We ran DFT (PBEsol) on Ga7P3Bi2Sb2 (R3m) and found that its lowest optical phonon frequency at Γ (imaginary shown as negative) is 22.89 cm^-1. When ThSi2-type YSi2 ((110) biaxial strain, ε = -1.5%) is calculated with r2SCAN meta-GGA, the lowest optical phonon frequency at Γ (imaginary shown as negative) is 108.5 cm^-1.